At the r²SCAN level, Cu$_{9}$In$_{4}$ with 18 of 36 Cu atoms replaced by Ni and 5 of 16 In atoms by Sb (remark: it fails the test of stability) shows a relative formation volume of -14.45 %, a formation enthalpy of -0.0723 eV/atom and an energy relative to the lowest-energy decomposition products of 0.0708 eV/atom.
According to r²SCAN, bulk CoAl has a relative formation volume of -15.1 %, a formation enthalpy of -104.4 kJ/mol, an energy relative to the lowest-energy decomposition products of -48 kJ/mol, a Young modulus of 284 GPa, a bulk modulus B of 195 GPa and a rigidity modulus of 113 GPa.
According to r²SCAN, AuAl$_{2}$ with 3 of 7 Au atoms replaced by Pd has a relative formation volume of 10.1 %, a formation enthalpy of -0.552 eV/atom and an energy relative to the lowest-energy decomposition products of 0.013 eV/atom.
At the r²SCAN level, CuGa$_{2}$ with 3 of 14 Ga atoms replaced by Al shows a relative formation volume of -5.98 %, a formation enthalpy of -0.0916 eV/atom and an energy relative to the lowest-energy decomposition products of 0.021 eV/atom.